Computed values

Sc3N2S [P-3m1] was studied in DFT (r2SCAN), where its r2SCAN square-wire resistivity ρ (w = 8 nm, T = 300 K) equals 26.5 micro-ohm cm and its phonon-limited resistivity–density product at 300 K equals 65.8 μΩ cm g/cm³.